Simulation summary

At the r2SCAN with HSE06 band edges level, a F_S center in tetragonal BaAgSF (P4/nmm, #129) (remark: further charges may be stable) shows an E_ZPL (hole capture, initial charge -1) of 1.36 eV, a Franck–Condon shift for hole capture at charge -1 of 0.63 eV, an average phonon energy for hole capture in charge state -1 of 21 meV, a lower bound on the HR factor for hole capture at charge -1 of 29.7, a classical nonradiative hole-trapping barrier (defect charge -1 before capture) of 0.21 eV and a vertical emission energy for radiative hole capture by the -1 state of 0.73 eV.
According to r2SCAN with HSE06 band edges, a S_P center in monoclinic IrSbP (P21/c, #14) (remark: further charges may be stable) has an E_ZPL (hole capture, initial charge -1) of 1.03 eV, a Franck–Condon shift for hole capture at charge -1 of 0.29 eV, an average phonon energy for hole capture in charge state -1 of 23 meV, a lower bound on the HR factor for hole capture at charge -1 of 12.7, a classical nonradiative hole-trapping barrier (defect charge -1 before capture) of 0.46 eV and a vertical emission energy for radiative hole capture by the -1 state of 0.73 eV.
At the r2SCAN+rVV10 with HSE06 band edges level, Te vacancy in Cd4TeSe3 (P-43m) shows an E_ZPL (electron capture, initial charge +1) of 1.15 eV and an average phonon energy ⟨ħω⟩ for electron trapping at a defect of charge +1 of 11 meV.
According to r2SCAN+rVV10 with HSE06 band edges, Cl on O's site in SrSeO3 (P21/c) (site 4e at 0.35 -0.06 0.77) has an E_ZPL (hole capture, initial charge -1) of 3.09 eV, a Franck–Condon shift for hole capture at charge -1 of 1.25 eV, an average phonon energy for hole capture in charge state -1 of 51 meV, a classical nonradiative hole-trapping barrier (defect charge -1 before capture) of 0.68 eV, a vertical emission energy for radiative hole capture by the -1 state of 1.84 eV and a spectral width of the emission at room temperature (h⁺ capture, initial q = -1) of 0.68 eV.
According to r2SCAN with HSE06 band edges, a N_O center in rhombohedral Sr6ScAl(BO3)6 (R-3, #148) (crystallographic site 18f, atomic coordinates (0.03, 0.88, 0.14)) has an E_ZPL (electron capture, initial charge 0) of 4.04 eV, a structural relaxation energy after a defect of charge 0 captures an electron of 1.23 eV, an average phonon energy ⟨ħω⟩ for electron trapping at a defect of charge 0 of 84 meV, an emission peak energy for radiative electron capture in charge state 0 of 2.80 eV and a FWHM at room temperature of the luminescence from electron capture by a centre of charge 0 of 0.79 eV.
According to r2SCAN+rVV10 with HSE06 band edges, a Mg_Bi center in triclinic Bi2S6O21 (P-1, #2) (atomic position 2i: 0.34, 0.41, 0.72) (remark: further charges may be stable) has an E_ZPL (electron capture, initial charge 0) of 4.03 eV, a structural relaxation energy after a defect of charge 0 captures an electron of 1.54 eV, an average phonon energy ⟨ħω⟩ for electron trapping at a defect of charge 0 of 78 meV, a classical electron capture barrier for charge state 0 of 1.01 eV, an emission peak energy for radiative electron capture in charge state 0 of 2.49 eV and a FWHM at room temperature of the luminescence from electron capture by a centre of charge 0 of 0.86 eV.
At the hybrid DFT (HSE06) level, an Ag_Mo center in molybdenite (molybdenum(IV) sulfide) (P63/mmc, #194) shows an E_ZPL (electron capture, initial charge 0) of 0.86 eV, a structural relaxation energy after a defect of charge 0 captures an electron of 0.04 eV, an emission peak energy for radiative electron capture in charge state 0 of 0.82 eV and a FWHM at room temperature of the luminescence from electron capture by a centre of charge 0 of 0.11 eV.
At the r2SCAN with HSE06 band edges level, a F_i center in monoclinic CaInF5 (C2/c, #15) shows an E_ZPL (electron capture, initial charge 0) of 5.46 eV, a structural relaxation energy after a defect of charge 0 captures an electron of 3.58 eV, an emission peak energy for radiative electron capture in charge state 0 of 1.88 eV and a FWHM at room temperature of the luminescence from electron capture by a centre of charge 0 of 1.07 eV.
At the r2SCAN with HSE06 band edges level, a Eu_Li center in tetragonal Li8N2Te (I41md, #109) (crystallographic site 8b, atomic coordinates (0, 0.15, 0.18)) shows an E_ZPL (electron capture, initial charge +2) of 2.45 eV, a structural relaxation energy after a defect of charge +2 captures an electron of 0.42 eV, an average phonon energy ⟨ħω⟩ for electron trapping at a defect of charge +2 of 63 meV, a lower-bound estimate of the Huang–Rhys parameter S for electron trapping in charge state +2 of 6.8, a classical electron capture barrier for charge state +2 of 2.43 eV and an emission peak energy for radiative electron capture in charge state +2 of 2.03 eV.
According to r2SCAN with HSE06 band edges, a Si_Sb center in cubic NaBa4Sb3O12 (Im-3m, #229) (remark: further charges may be stable) has an E_ZPL (electron capture, initial charge 0) of 2.20 eV, a structural relaxation energy after a defect of charge 0 captures an electron of 1.43 eV, an average phonon energy ⟨ħω⟩ for electron trapping at a defect of charge 0 of 51 meV, a lower-bound estimate of the Huang–Rhys parameter S for electron trapping in charge state 0 of 27.8, a classical electron capture barrier for charge state 0 of 0.10 eV and an emission peak energy for radiative electron capture in charge state 0 of 0.77 eV.
At the r2SCAN with HSE06 band edges level, a N_O center in orthorhombic SbO(AsO4) (P212121, #19) (site at 0.19 0.02 0.81, multiplicity 4, Wyckoff letter a) (remark: further charges may be stable) shows an E_ZPL (hole capture, initial charge -1) of 2.71 eV, a Franck–Condon shift for hole capture at charge -1 of 1.10 eV, an average phonon energy for hole capture in charge state -1 of 68 meV, a lower bound on the HR factor for hole capture at charge -1 of 16.3, a classical nonradiative hole-trapping barrier (defect charge -1 before capture) of 0.58 eV and a vertical emission energy for radiative hole capture by the -1 state of 1.61 eV.
At the r2SCAN with HSE06 band edges level, a Te_Zn center in cubic ordered ZnTe0.125Se0.875 (F-43m, #216) (16e (0.62, 0.62, 0.62)) (remark: further charges may be stable) shows an E_ZPL (electron capture, initial charge +1) of 1.47 eV, a structural relaxation energy after a defect of charge +1 captures an electron of 0.36 eV, an average phonon energy ⟨ħω⟩ for electron trapping at a defect of charge +1 of 19 meV, a classical electron capture barrier for charge state +1 of 0.86 eV, an emission peak energy for radiative electron capture in charge state +1 of 1.11 eV and a FWHM at room temperature of the luminescence from electron capture by a centre of charge +1 of 0.33 eV.
At the r2SCAN+rVV10 with HSE06 band edges level, a V_P center in triclinic K3AlP2 (P-1, #2) (atomic position 2i: 0.41, 0.41, 0.96) (remark: further charges may be stable) shows an E_ZPL (hole capture, initial charge +1) of 0.71 eV, a Franck–Condon shift for hole capture at charge +1 of 0.55 eV, an average phonon energy for hole capture in charge state +1 of 28 meV, a lower bound on the HR factor for hole capture at charge +1 of 19.8 and a classical nonradiative hole-trapping barrier (defect charge +1 before capture) of 0.01 eV.
At the r2SCAN+rVV10 with HSE06 band edges level, a Te_Zn center in monoclinic HgZn2Te3 (Cc, #9) (site at 0.0 0.42 0.0, multiplicity 4, Wyckoff letter a) shows an E_ZPL (hole capture, initial charge -2) of 0.91 eV, a Franck–Condon shift for hole capture at charge -2 of 0.27 eV, an average phonon energy for hole capture in charge state -2 of 9 meV, a classical nonradiative hole-trapping barrier (defect charge -2 before capture) of 0.37 eV, a vertical emission energy for radiative hole capture by the -2 state of 0.64 eV and a spectral width of the emission at room temperature (h⁺ capture, initial q = -2) of 0.28 eV.
At the r2SCAN+rVV10 with HSE06 band edges level, a Gd_Pd center in monoclinic palladium dinitrate (Pd(NO3)2) (P21/c, #14) shows an E_ZPL (hole capture, initial charge 0) of 1.92 eV.
At the r2SCAN with HSE06 band edges level, Al on Zn's site in Zn4P6ON12 (I-43m) shows an E_ZPL (hole capture, initial charge 0) of 3.70 eV, a Franck–Condon shift for hole capture at charge 0 of 0.71 eV, an average phonon energy for hole capture in charge state 0 of 61 meV and a vertical emission energy for radiative hole capture by the 0 state of 2.99 eV.
At the r2SCAN+rVV10 with HSE06 band edges level, a N_Se center in triclinic Nb2Se9 (P-1, #2) (atomic position 2i: 0.08, 0.84, 0.17) shows an E_ZPL (hole capture, initial charge -1) of 1.04 eV, a Franck–Condon shift for hole capture at charge -1 of 0.33 eV, an average phonon energy for hole capture in charge state -1 of 39 meV, a lower bound on the HR factor for hole capture at charge -1 of 8.5, a classical nonradiative hole-trapping barrier (defect charge -1 before capture) of 0.38 eV and a vertical emission energy for radiative hole capture by the -1 state of 0.71 eV.
At the r2SCAN with HSE06 band edges level, a Be_B center in orthorhombic CaGaO(BO3) (Ccc2, #37) shows an E_ZPL (electron capture, initial charge 0) of 4.19 eV, a structural relaxation energy after a defect of charge 0 captures an electron of 2.07 eV, an average phonon energy ⟨ħω⟩ for electron trapping at a defect of charge 0 of 58 meV, a lower-bound estimate of the Huang–Rhys parameter S for electron trapping in charge state 0 of 35.7, a classical electron capture barrier for charge state 0 of 0.54 eV and an emission peak energy for radiative electron capture in charge state 0 of 2.11 eV.
According to r2SCAN+rVV10 with HSE06 band edges, a V_Te center in trigonal Bi4GeTe7 (P-3m1, #164) (Wyckoff position 2d (1/3, 2/3, 0.65)) (remark: further charges may be stable) has an E_ZPL (hole capture, initial charge -2) of 0.59 eV, a Franck–Condon shift for hole capture at charge -2 of 0.40 eV, an average phonon energy for hole capture in charge state -2 of 7 meV, a lower bound on the HR factor for hole capture at charge -2 of 55.8 and a classical nonradiative hole-trapping barrier (defect charge -2 before capture) of 0.02 eV.
According to r2SCAN with HSE06 band edges, a V_N center in N-wollastonite (YSiO2N) (C2/c, #15) (crystallographic site 8f, atomic coordinates (0.1, 0.34, 0.12)) (remark: further charges may be stable; By its imaginary polar vibration the perfect crystal would distort at 0 K, and these numbers are for the undistorted form) has an E_ZPL (electron capture, initial charge +3) of 4.17 eV, a structural relaxation energy after a defect of charge +3 captures an electron of 2.21 eV, an average phonon energy ⟨ħω⟩ for electron trapping at a defect of charge +3 of 56 meV, a lower-bound estimate of the Huang–Rhys parameter S for electron trapping in charge state +3 of 39.6, a classical electron capture barrier for charge state +3 of 0.43 eV and an emission peak energy for radiative electron capture in charge state +3 of 1.96 eV.
At the r2SCAN+rVV10 with HSE06 band edges level, a Sb_S center in monoclinic antimony(III) sulfide (Sb2S3) (C2/m, #12) (atomic position 4i: 0.13, 0, 1.07) (remark: further charges may be stable) shows an E_ZPL (electron capture, initial charge 0) of 0.89 eV, a structural relaxation energy after a defect of charge 0 captures an electron of 0.43 eV, an average phonon energy ⟨ħω⟩ for electron trapping at a defect of charge 0 of 24 meV, a lower-bound estimate of the Huang–Rhys parameter S for electron trapping in charge state 0 of 18.0, a classical electron capture barrier for charge state 0 of 0.12 eV and an emission peak energy for radiative electron capture in charge state 0 of 0.45 eV.
At the r2SCAN with HSE06 band edges level, a F_O center in tetragonal Ca2ThSi8O20 (I422, #97) (16k site at (0.11, 0.26, 0.92)) shows an E_ZPL (hole capture, initial charge -1) of 4.78 eV, a Franck–Condon shift for hole capture at charge -1 of 1.59 eV, an average phonon energy for hole capture in charge state -1 of 74 meV, a classical nonradiative hole-trapping barrier (defect charge -1 before capture) of 1.60 eV, a vertical emission energy for radiative hole capture by the -1 state of 3.19 eV and a spectral width of the emission at room temperature (h⁺ capture, initial q = -1) of 0.86 eV.
At the r2SCAN with HSE06 band edges level, a Li_Sr center in paracelsian-type SrGa2Si2O8 (remark: further charges may be stable) shows an E_ZPL (electron capture, initial charge 0) of 4.23 eV, a structural relaxation energy after a defect of charge 0 captures an electron of 1.30 eV, an average phonon energy ⟨ħω⟩ for electron trapping at a defect of charge 0 of 75 meV, a lower-bound estimate of the Huang–Rhys parameter S for electron trapping in charge state 0 of 17.3, a classical electron capture barrier for charge state 0 of 1.65 eV and an emission peak energy for radiative electron capture in charge state 0 of 2.93 eV.
At the r2SCAN with HSE06 band edges level, a Tl_i center in rhombohedral TlCd(NO2)3 (R3, #146) shows an E_ZPL (hole capture, initial charge 0) of 2.51 eV, a Franck–Condon shift for hole capture at charge 0 of 1.17 eV, an average phonon energy for hole capture in charge state 0 of 85 meV, a vertical emission energy for radiative hole capture by the 0 state of 1.34 eV and a spectral width of the emission at room temperature (h⁺ capture, initial q = 0) of 0.77 eV.